Simulation summary

At the r2SCAN level, Sr$_2$Au$_5$Ge$_3$ in Ibam shows a distance to the convex hull of 13 meV per atom, a cohesion energy of 3.76 eV per atom, a N(E$_F$) of 0.34 per eV per atom, a bare electronic specific heat coefficient γ of 8.0 mJ/(mol K²), a volumetric mass density of 10.5 g/cc and a formation enthalpy with spin-orbit coupling of -0.533 eV per atom.
At the r2SCAN level, Rh$_3$S$_4$ in Fd$\bar{3}$m shows a distance to the convex hull of 72 meV per atom, a cohesion energy of 4.57 eV per atom, a N(E$_F$) of 0.34 per eV per atom, a bare electronic specific heat coefficient γ of 5.60 mJ/(mol K²) and a volumetric mass density of 6.15 g/cc.
According to r2SCAN+rVV10, MgCdGe2As4 in I-4 has a phonon entropy S$_{ph}$(50 K) of 37.6 J/(mol K), a phonon entropy S$_{ph}$(100 K) of 100.0 J/(mol K), a phonon entropy S$_{ph}$(200 K) of 202.4 J/(mol K), a phonon entropy S$_{ph}$(298 K) of 273.6 J/(mol K), a phonon entropy S$_{ph}$(600 K) of 408.0 J/(mol K) and a phonon entropy S$_{ph}$(1000 K) of 508.8 J/(mol K).
According to PBEsol+DMFT, V$_2$Se in P4/nmm has an electronic specific heat coefficient C$_{el}$/T of 7.614 mJ/(mol K²).
At the r2SCAN level, Co$_2$PdSi$_2$ in P4/mbm shows a distance to the convex hull of 82 meV per atom, a cohesion energy of 4.99 eV per atom, a N(E$_F$) of 0.47 per eV per atom, a bare electronic specific heat coefficient γ of 5.55 mJ/(mol K²) and a volumetric mass density of 8.06 g/cc.
According to PET-OMAD-S (machine-learned potential), L10 VPt has a wavenumber of the lowest-lying optical phonon at the Brillouin zone centre (negative if imaginary) of 176.1 cm^-1, a coefficient of linear expansion at 300 K averaged over the three principal axes of 7.991 ppm/K, a linear thermal expansion coefficient perpendicular to the c axis at 300 K of 7.181 ppm/K, a linear thermal expansion coefficient parallel to the c axis at 300 K of 9.612 ppm/K, a Grüneisen coefficient at a temperature of 300 K of 2.166 and an isobaric heat capacity at 300 K of 47.32 J/(mol K).
According to r2SCAN, Ca$_2$AgZn$_4$Si$_3$ in P$\bar{4}$m2 has a distance to the convex hull of 38 meV per atom, a cohesion energy of 3.01 eV per atom, a N(E$_F$) of 0.23 per eV per atom, a bare electronic specific heat coefficient γ of 5.4 mJ/(mol K²) and a volumetric mass density of 4.87 g/cc.
At the r2SCAN+rVV10 level, Cd$_2$As$_3$I in C2/c shows a phonon entropy S$_{ph}$(50 K) of 48.6 J/(mol K), a phonon entropy S$_{ph}$(100 K) of 110.4 J/(mol K), a phonon entropy S$_{ph}$(200 K) of 196.8 J/(mol K), a phonon entropy S$_{ph}$(298 K) of 252.6 J/(mol K), a phonon entropy S$_{ph}$(600 K) of 355.2 J/(mol K) and a phonon entropy S$_{ph}$(1000 K) of 430.8 J/(mol K).
According to r2SCAN, Sr$_3$Mg$_8$Zn in R3m has a distance to the convex hull of 114 meV per atom, a cohesion energy of 1.71 eV per atom, a N(E$_F$) of 0.59 per eV per atom, a bare electronic specific heat coefficient γ of 16.8 mJ/(mol K²) and a volumetric mass density of 2.49 g/cc.
At the a learned potential, harmonic, on a structure that the potential relaxed and DFT didn't level, Ni$_7$SbAs$_2$ in P6$_3$cm (element: Sb) shows an upper edge divided by lower edge of the lowest-frequency gap in the phonon spectrum computed with a machine-learning force field (1 without a gap) of 1.04, a zero-point energy from a machine-learned potential of 31.6 meV per atom, a harmonic lattice entropy at 298 K from ML force field phonons of 339 J/(mol K), a centroid of the Sb partial VDOS from a machine-learned force field (MLFF) of 153 cm^-1 and a 1D u$_{rms}$ (Sb, 298 K, ML potential) of 0.0938 Å.
According to r2SCAN, Zr6Fe2Ir in Immm has a distance to the convex hull of 105 meV per atom, a cohesion energy of 5.84 eV per atom, a N(E$_F$) of 0.82 per eV per atom, a bare electronic specific heat coefficient γ of 17.37 mJ/(mol K²), a volumetric mass density of 8.18 g/cc and a formation enthalpy with spin-orbit coupling of -0.218 eV per atom.
At the PET-MAD, harmonic, at constant volume, on a structure that the potential relaxed and DFT didn't level, Ta$_2$ON$_2$ in Pmn2$_1$ shows a harmonic phonon heat capacity at 298 K calculated with a machine-learned potential of 93.5 J/(mol K).
According to PBEsol+DMFT at 600 K with a fixed double counting, Fe2B3 in Cmcm (double counting: fixed, bands: pbesol, kelvin: 600) has a magnetic-ion share of the DMFT DOS at the gap edge where that share is smaller (0 if gapless or if a wide band sets the gap) of 0.00 % and an electronic heat capacity coefficient by DMFT of 28.5 mJ/(mol K²).
According to r2SCAN+U, Zn$_2$Ni$_3$O$_8$ in C2/m has an isochoric heat capacity C$_V$ at T = 50 K of 22 J/(mol K), an isochoric heat capacity C$_V$ at T = 100 K of 72 J/(mol K), an isochoric heat capacity C$_V$ at T = 200 K of 165 J/(mol K), an isochoric heat capacity C$_V$ at T = 298 K of 228 J/(mol K), an isochoric heat capacity C$_V$ at T = 600 K of 294 J/(mol K) and an isochoric heat capacity C$_V$ at T = 1000 K of 313 J/(mol K).
According to r2SCAN, V6InGe in Pm-3 has a distance to the convex hull of 67 meV per atom, a cohesion energy of 4.44 eV per atom, a N(E$_F$) of 0.88 per eV per atom, a bare electronic specific heat coefficient γ of 16.64 mJ/(mol K²) and a volumetric mass density of 6.89 g/cc.
At the r2SCAN level, Ba2CaSi4B2O14 in I-42m shows an isochoric heat capacity C$_V$ at T = 50 K of 62 J/(mol K), an isochoric heat capacity C$_V$ at T = 100 K of 145 J/(mol K), an isochoric heat capacity C$_V$ at T = 200 K of 271 J/(mol K), an isochoric heat capacity C$_V$ at T = 298 K of 359 J/(mol K), an isochoric heat capacity C$_V$ at T = 600 K of 490 J/(mol K) and an isochoric heat capacity C$_V$ at T = 1000 K of 538 J/(mol K).
According to r2SCAN, harmonic, at constant volume, Mo3C2H in P63/mmc has a lattice specific heat at 298 K in the harmonic approximation (r2SCAN) of 99.0 J/(mol K).
At the r2SCAN level, Pd8AuSe2 in Cm shows a distance to the convex hull of 53 meV per atom, a cohesion energy of 3.88 eV per atom, a N(E$_F$) of 0.61 per eV per atom, a bare electronic specific heat coefficient γ of 15.7 mJ/(mol K²), a volumetric mass density of 11.32 g/cc and a formation enthalpy with spin-orbit coupling of -0.120 eV per atom.
At the a learned potential, quasi-harmonic to first order, at constant pressure, without any electrons' part, on a structure that the potential relaxed and DFT didn't level, NdVO3 in P21/m shows a heat capacity at constant pressure at 300 K by a learned potential of 99.5 J/(mol K).
At the PBEsol+DMFT level, V$_4$GaC$_2$P in P$\bar{6}$m2 shows an electronic specific heat coefficient C$_{el}$/T of 10.288 mJ/(mol K²).
According to r2SCAN, Ni$_2$RhIr in I$\bar{4}$m2 has a distance to the convex hull of 24 meV per atom, a cohesion energy of 5.46 eV per atom, a N(E$_F$) of 1.12 per eV per atom, a bare electronic specific heat coefficient γ of 10.56 mJ/(mol K²), a volumetric mass density of 13.95 g/cc and a formation enthalpy with spin-orbit coupling of 0.000 eV per atom.
According to PBEsol, CdInPTe in R3m has a wavenumber of the lowest-lying optical phonon at the Brillouin zone centre (negative if imaginary) of 36.29 cm^-1, a coefficient of linear expansion at 300 K averaged over the three principal axes of 5.142 ppm/K, a Grüneisen coefficient at a temperature of 300 K of 0.594, an isobaric heat capacity at 300 K of 94.64 J/(mol K) and an absolute entropy at 298.15 K of 159.48 J/(mol K).
At the PBEsol+DMFT level, Co$_4$Ni$_3$Ga in I4/mmm shows an electronic specific heat coefficient C$_{el}$/T of 109.36 mJ/(mol K²).
At the r2SCAN+rVV10 level, Ba5SnTe6 in C2/m shows an isochoric heat capacity C$_V$ at T = 50 K of 197 J/(mol K), an isochoric heat capacity C$_V$ at T = 100 K of 266 J/(mol K), an isochoric heat capacity C$_V$ at T = 200 K of 290 J/(mol K), an isochoric heat capacity C$_V$ at T = 298 K of 295 J/(mol K), an isochoric heat capacity C$_V$ at T = 600 K of 299 J/(mol K) and an isochoric heat capacity C$_V$ at T = 1000 K of 299 J/(mol K).
At the r2SCAN level, La$_4$Co$_2$Cd$_3$ in P2/m shows a distance to the convex hull of 39 meV per atom, a cohesion energy of 3.38 eV per atom, a N(E$_F$) of 0.74 per eV per atom, a bare electronic specific heat coefficient γ of 15.57 mJ/(mol K²) and a volumetric mass density of 7.12 g/cc.
According to r2SCAN, Sr$_3$IrGa in Pmmn has a distance to the convex hull of 110 meV per atom, a cohesion energy of 3.37 eV per atom, a N(E$_F$) of 0.61 per eV per atom, a bare electronic specific heat coefficient γ of 7.15 mJ/(mol K²), a volumetric mass density of 5.51 g/cc and a formation enthalpy with spin-orbit coupling of -0.285 eV per atom.
At the r2SCAN level, La$_2$Ni$_4$GaAl in P$\bar{3}$m1 shows a distance to the convex hull of 15 meV per atom, a cohesion energy of 4.61 eV per atom, a N(E$_F$) of 0.71 per eV per atom, a bare electronic specific heat coefficient γ of 13.36 mJ/(mol K²) and a volumetric mass density of 6.89 g/cc.
At the r2SCAN+rVV10 level, Sn4Bi in R-3m shows a distance to the convex hull of 208 meV per atom, a cohesion energy of 3.07 eV per atom, a N(E$_F$) of 0.54 per eV per atom, a bare electronic specific heat coefficient γ of 6.40 mJ/(mol K²), a volumetric mass density of 8.17 g/cc and a formation enthalpy with spin-orbit coupling of 0.213 eV per atom.
At the a learned potential, quasi-harmonic to first order, at constant pressure, without any electrons' part, on a structure that the potential relaxed and DFT didn't level, alpha-B2O3 in P3121 shows a heat capacity at constant pressure at 300 K by a learned potential of 62.0 J/(mol K). In the lab, B2O3 (P3121) shows a heat capacity of 62.93 J/(mol K) (α (hexagonal), single crystal).
At the first-order quasi-harmonic phonons in HSE06 (with r2SCAN's k-mesh correction) level, RuPdAs6 in Pn-3 shows a HSE06 direction-averaged linear CTE at 300 K of 6.7 ppm/K, a mean linear thermal expansion coefficient from 300 to 1000 K calculated with HSE06 of 7.2 ppm/K, a HSE06 Grüneisen parameter γ at 300 K of 1.28, a HSE06 thermal pressure coefficient at 300 K of 2.53 MPa/K, a HSE06 bulk modulus (Reuss average) at 300 K of 123.6 GPa and an isobaric molar heat capacity at 300 K using the HSE06 hybrid functional of 184.8 J/(mol K).
At the r2SCAN level, CaMg$_2$In in Pmmn shows a distance to the convex hull of 29 meV per atom, a cohesion energy of 2.26 eV per atom, a N(E$_F$) of 0.35 per eV per atom, a bare electronic specific heat coefficient γ of 3.32 mJ/(mol K²) and a volumetric mass density of 3.19 g/cc.
At the r2SCAN level, YAgO3 in Pbcm shows an isochoric heat capacity C$_V$ at T = 50 K of 17.5 J/(mol K), an isochoric heat capacity C$_V$ at T = 100 K of 45.0 J/(mol K), an isochoric heat capacity C$_V$ at T = 200 K of 81.0 J/(mol K), an isochoric heat capacity C$_V$ at T = 298 K of 99.0 J/(mol K), an isochoric heat capacity C$_V$ at T = 600 K of 117.0 J/(mol K) and an isochoric heat capacity C$_V$ at T = 1000 K of 122.0 J/(mol K).